First-principles data

Formula; Symmetry; System; Method; Remark; Result
Sn9TiO20; C2/m; mobile electrons; HSE06 + SOC; -; "Seebeck coefficient at 300 K and a carrier concentration of 1e+18 cm⁻³ -330 μV/K; Seebeck coefficient at 300 K and a carrier concentration of 1e+19 cm⁻³ -147 μV/K; Seebeck coefficient at 300 K and a carrier concentration of 1e+20 cm⁻³ -43 μV/K"
Pt2HfCa; P4/mmm; -; r²SCAN with the coupling to phonons; -; electronic specific heat coefficient γ calculated with r2SCAN 6.61 mJ/(mol K²)
In3AlSb4; P-43m; -; r2SCAN; -; "dimensionless Fröhlich hole–LO-phonon coupling strength 0.14; electron polaron coupling constant α 0.044"
YBCO6.5; Fmmm; -; r²SCAN+U; -; "zz component of the Ba electric-field-gradient tensor in its principal axis system 10.0 ×10²¹ V/m²; asymmetry parameter η of the Ba EFG tensor 0.39; absolute value of the nuclear quadrupole coupling constant of barium 57.1 MHz; highest NQR transition frequency for Ba 29.3 MHz; zz component of the Y electric-field-gradient tensor in its principal axis system -2.49 ×10²¹ V/m²; asymmetry parameter η of the Y EFG tensor 0.45"
GeAsSe; C2/m; -; r²SCAN and r²SCAN+rVV10; -; maximum polar LO phonon wavenumber 303 cm^-1
EuIF; P4/nmm; -; r²SCAN+rVV10; -; "electron affinity (EA) of a single layer 2.41 eV; monolayer total magnetic moment 7 μB per formula unit; monolayer thickness excluding van der Waals radii 5.97 angstrom; relaxation strain of the exfoliated layer -0.9 %; interlayer distance in the bulk crystal 8.77 angstrom; d_min (interlayer, atom to atom) 4.18 angstrom"
GaSm; Cmcm; -; r2SCAN; -; "bare plasma frequency ωpl 2.97 eV; rms Fermi velocity ⟨v_F²⟩^(1/2) 3.53 ×10⁵ m/s; resistivity–mean free path product (ρλ) 20.9 ×10⁻¹⁶ Ω m²; minimum plasma energy ħω_p 2.50 eV; largest principal plasma frequency 3.55 eV; resistivity scaling figure of merit ρλ for the best axis 14.6 ×10⁻¹⁶ Ω m²"
Ti8Ge4AlSnPb2; C2/m; -; r²SCAN+SOC; -; average DOS within approximately ±0.4 eV of the Fermi level 0.596 states/eV per atom
RuFeNb2Sb2; Pm; -; HSE06; -; calculated bandgap energy 1.02 eV
lithium orthogermanate; Cmcm; vacant Li site, 8g position, fractional coordinates 0.15, 0.27, 0.25, growth environment where the defect forms most readily; r²SCAN with HSE06 band edges; further charges may be stable; E_form (EF at midgap) -0.06 eV
RhPd2Te2; Ibam; -; r2SCAN; -; "bare plasma frequency ωpl 3.64 eV; rms Fermi velocity ⟨v_F²⟩^(1/2) 5.48 ×10⁵ m/s; resistivity–mean free path product (ρλ) 21.8 ×10⁻¹⁶ Ω m²; minimum plasma energy ħω_p 3.26 eV; largest principal plasma frequency 3.84 eV; resistivity scaling figure of merit ρλ for the best axis 17.9 ×10⁻¹⁶ Ω m²"
monoclinic ZrO2; P21/c; La on Zr's site next to Nb on Zr's site; r2SCAN; -; "association energy for (La(Zr)-Nb(Zr)) (q = 0) formed from La(Zr) (q = -1) + Nb(Zr) (q = +1) (> 0 is attractive) 0.31 eV; association energy for (La(Zr)-Nb(Zr)) (q = -1) formed from La(Zr) (q = -1) + Nb(Zr) (q = 0) (> 0 is attractive) 0.14 eV; association energy for (La(Zr)-Nb(Zr)) (q = -2) formed from La(Zr) (q = -1) + Nb(Zr) (q = -1) (> 0 is attractive) -0.03 eV"